Calculated properties

CsCdBrCl2 (space group P4/mmm)
functional: r²SCAN+rVV10
nearest neighbours (Cd–Cl): 2.62 Å
nearest neighbours (Cd–Br): 2.73 Å
nearest neighbours (Cs–Br): 3.70 Å

GeSbSe (space group C2/m, No. 12)
functional: r²SCAN+rVV10
nearest neighbours (Ge–Se): 2.39 Å
nearest neighbours (Ge–Sb): 2.68 Å

ScCuZn2 (space group F-43m)
functional: r²SCAN
nearest neighbours (Cu–Zn): 2.69 Å
nearest neighbours (Sc–Cu): 2.69 Å
nearest neighbours (Sc–Zn): 2.69 Å

C13H9ClF5N (space group Pc, No. 7)
functional: r²SCAN+rVV10
nearest neighbours (H–N): 1.05 Å
nearest neighbours (C–H): 1.08 Å
nearest neighbours (C–F): 1.33 Å
nearest neighbours (C–C): 1.38 Å
nearest neighbours (H–Cl): 2.01 Å

EuB8O11(OH)4 (space group P21, No. 4)
functional: r²SCAN
nearest neighbours (H–O): 0.98 Å
nearest neighbours (B–O): 1.36 Å
nearest neighbours (Eu–O): 2.56 Å

Y3ZnAl3Ge2 (space group P-62m)
functional: r²SCAN
nearest neighbours (Zn–Al): 2.67 Å
nearest neighbours (Al–Ge): 2.75 Å
nearest neighbours (Y–Zn): 2.83 Å

Ba3Si2As4 (space group C2/c)
functional: r²SCAN+rVV10
nearest neighbours (Si–As): 2.35 Å
nearest neighbours (Ba–As): 3.25 Å

Na2GePoO6 (space group P-31c, No. 163)
functional: r²SCAN
nearest neighbours (Ge–O): 1.91 Å
nearest neighbours (Po–O): 2.06 Å
nearest neighbours (Na–O): 2.31 Å

C12H19O4P (space group P21)
functional: r²SCAN+rVV10
nearest neighbours (H–O): 1.01 Å
nearest neighbours (C–H): 1.08 Å
nearest neighbours (C–C): 1.39 Å
nearest neighbours (C–O): 1.42 Å
nearest neighbours (P–O): 1.50 Å

ordered Ba0.5Sr0.5RhGe (space group P4mm, No. 99)
functional: r²SCAN+rVV10
nearest neighbours (Rh–Ge): 2.45 Å
nearest neighbours (Sr–Ge): 3.22 Å
nearest neighbours (Ba–Ge): 3.36 Å

C18H11F5 (space group P-1)
functional: r²SCAN+rVV10
nearest neighbours (C–H): 1.08 Å
nearest neighbours (C–F): 1.33 Å
nearest neighbours (C–C): 1.36 Å

Ta11Ru (space group Immm, No. 71)
functional: r²SCAN
nearest neighbours (Ta–Ru): 2.78 Å
nearest neighbours (Ta–Ta): 2.81 Å

RhPtCu6 (space group P4/mmm)
functional: r²SCAN
nearest neighbours (Cu–Cu): 2.58 Å
nearest neighbours (Rh–Cu): 2.58 Å
nearest neighbours (Pt–Cu): 2.59 Å

Hf4TaC5 (space group R-3m)
functional: r²SCAN
nearest neighbours (Ta–C): 2.26 Å
nearest neighbours (Hf–C): 2.29 Å

TiV2Ir9 (space group P4/mmm)
functional: r²SCAN
nearest neighbours (V–Ir): 2.66 Å
nearest neighbours (Ir–Ir): 2.68 Å
nearest neighbours (Ti–Ir): 2.70 Å

ZrVGe (space group I4/mmm, No. 139)
functional: r²SCAN
nearest neighbours (V–Ge): 2.64 Å
nearest neighbours (Zr–Ge): 2.75 Å

Ba2LaF8 (space group I4/mmm, No. 139)
functional: r²SCAN
nearest neighbours (La–F): 2.44 Å
nearest neighbours (Ba–F): 2.65 Å
nearest neighbours (F–F): 2.73 Å

RuPtP (space group Pnma, No. 62)
functional: r²SCAN
nearest neighbours (Ru–P): 2.29 Å
nearest neighbours (Pt–P): 2.36 Å

UPt4Au (space group F-43m, No. 216)
functional: r²SCAN
nearest neighbours (Pt–Pt): 2.65 Å
nearest neighbours (Pt–Au): 3.12 Å
nearest neighbours (U–Pt): 3.13 Å

AgInTeSe (space group Cc, No. 9)
functional: r²SCAN+rVV10
nearest neighbours (In–Se): 2.61 Å
nearest neighbours (Ag–Se): 2.63 Å
nearest neighbours (Ag–Te): 2.77 Å

CaY5Au6 (space group Cmmm)
functional: r²SCAN
nearest neighbours (Y–Au): 3.04 Å
nearest neighbours (Ca–Au): 3.16 Å

La3Ag7Si4 (space group C2/m, No. 12)
functional: r²SCAN
nearest neighbours (Ag–Si): 2.61 Å
nearest neighbours (La–Si): 3.15 Å

SrNi2V2O8 (space group I41cd)
functional: r²SCAN+U
nearest neighbours (V–O): 1.68 Å
nearest neighbours (Ni–O): 2.01 Å
nearest neighbours (Sr–O): 2.62 Å

MgHgSnS4 (space group Imma, No. 74)
functional: r²SCAN
nearest neighbours (Hg–S): 2.47 Å
nearest neighbours (Sn–S): 2.53 Å
nearest neighbours (Mg–S): 2.56 Å

HfRh7As2 (space group I4/mmm, No. 139)
functional: r²SCAN
nearest neighbours (Rh–As): 2.46 Å
nearest neighbours (Hf–Rh): 2.78 Å
nearest neighbours (Rh–Rh): 2.78 Å

ScCoGa2 (space group Cmcm, No. 63)
functional: r²SCAN
nearest neighbours (Co–Ga): 2.42 Å
nearest neighbours (Sc–Co): 2.62 Å

YbPd3 (space group Pm-3m, No. 221)
functional: r²SCAN
nearest neighbours (Yb–Pd): 2.88 Å

Gd2YNi3Al3 (space group Amm2, No. 38)
functional: r²SCAN
nearest neighbours (Ni–Al): 2.55 Å
nearest neighbours (Gd–Ni): 2.87 Å
nearest neighbours (Y–Ni): 2.87 Å

La2MnPt3Sb4 (space group P-4m2, No. 115)
functional: r²SCAN
nearest neighbours (Pt–Sb): 2.62 Å
nearest neighbours (Mn–Sb): 2.72 Å
nearest neighbours (La–Sb): 3.50 Å

Sc(OH)3 (space group R-3)
functional: r²SCAN
nearest neighbours (O–H): 0.98 Å
nearest neighbours (Sc–O): 2.11 Å

Sc4NiIr2Zn (space group R-3m)
functional: r²SCAN
nearest neighbours (Sc–Ni): 2.73 Å
nearest neighbours (Sc–Ir): 2.75 Å
nearest neighbours (Sc–Zn): 2.81 Å

K2TlCuCl5 (space group P4/mmm, No. 123)
functional: r²SCAN+U+rVV10
nearest neighbours (Cu–Cl): 2.31 Å
nearest neighbours (Tl–Cl): 2.92 Å
nearest neighbours (K–Cl): 3.24 Å